DFT (r2SCAN) predicts that Na2NiCuAs2 in P-6m2, hexagonal has a ΔEf of -0.3 eV per atom.
PBEsol+DMFT gives MnPt2Co in I4/mmm, tetragonal (remark: not the ground state) a highest long-lived on-site d-electron moment in the paramagnetic (PM) phase of 3.611 μ_B and a largest equal-time local magnetic moment of any d shell of 3.774 μ_B.
r²SCAN with HSE06 band edges predicts that the point defect O_i in scheelite-type strontium molybdate in I41/a, tetragonal (remark: further charges may be stable) has a ZPL position for hole capture by a center of charge -1 of 3.22 eV, a dFC (hole capture, initial charge state -1) of 2.12 eV, a vertical emission energy for radiative hole capture by the -1 state of 1.10 eV and a spectral width of the emission at T = 300 K (h⁺ capture, initial q = -1) of 0.82 eV.
PBEsol on HSE06 bands+SOC gives hole transport in polar orthorhombic zirconia a total density-of-states effective mass at 300 K of 2.5 m_0, an effective density of states (300 K) of 9.8 ×10¹⁹ per cm³, a S (model, 1e18 cm⁻³, 300 K) of 550 μV/K, a PF_max (model, 300 K) of 3.7 μW/(cm K²), an electronic part of the relative permittivity (εel) of 4.80 and a static dielectric constant of 26.4.
DFT (r2SCAN) gives Pd8In2P in Immm, orthorhombic a ρλ along the worst axis of 19.7 ×10⁻¹⁶ Ω m².
DFT (r2SCAN) predicts that the V_N–Si_Ga complex in gallium nitride (GaN) (remark: Si_Ga–v_N(+4) may not be converged) has a lowest total energy found for defects 3.23 Å apart minus that of the nearest pair in the +4 charge state of -0.34 eV, a lowest total energy found for defects 3.73 Å apart minus that of the nearest pair in the +4 charge state of -0.53 eV, a lowest total energy found for defects 3.74 Å apart minus that of the nearest pair in the +4 charge state of -0.57 eV and a lowest total energy found for defects 4.54 Å apart minus that of the nearest pair in the +4 charge state of -0.67 eV.
r²SCAN+rVV10 predicts that In(SeH)Se in Cc, monoclinic has an electron m* (∥ b) of 0.17 m_0, an electron m* at 4° relative to the a–b plane normal of 0.18 m_0 and an electron m* at 4° relative to the a axis of 0.21 m_0.
DFT (r2SCAN) gives Sr6Pd3Ag in P21/m, monoclinic a ρλ along the worst axis of 72.7 ×10⁻¹⁶ Ω m².
DFT (r2SCAN) gives Mg2Cu3Al2 in R-3m, rhombohedral a color coordinate L* of 75, an a* (CIELAB colour) of -5, a b* of -13 and a CIELAB chroma C* of 13.
rev-vdW-DF2 predicts that VReSe2Te2 in P-6m2, hexagonal (on the lattice of MoReSe2Te2) has a nearest-neighbor distance averaged over all atoms of 2.610 angstrom and a mean distance between the vanadium site and the 6 closest atoms of 2.681 angstrom.
r²SCAN shifted to the HSE06 gap gives Sr2LaBiO6 in R-3, rhombohedral an optical absorption edge at 1 μm⁻¹ (direct transitions only) of 4.12 eV, a computed onset energy in excess of the band gap Eg of 0.33 eV, an optical absorption edge at 10 μm⁻¹ (direct transitions only) of 4.37 eV, a direct-transition absorption coefficient α(589 nm) of 0.00 per μm and an ideal PCE at 0.5 μm absorber thickness (direct transitions only) of 0.0 %.
DD-RSH-CAM predicts that the point defect C_O in scandium selenite (Sc2(SeO3)3) in P63/m, hexagonal (site 12i at 0.17 0.75 0.58) (remark: further charges may be stable) has a (0/−2) defect level above the top of the valence band of 5.40 eV and a (0/−2) defect level below the bottom of the conduction band of 2.59 eV.